Simulation summary

Task: estimate the r2SCAN result for orthorhombic aluminum antimonate (Cmmm, No. 65).
Answer: bulk modulus 226 GPa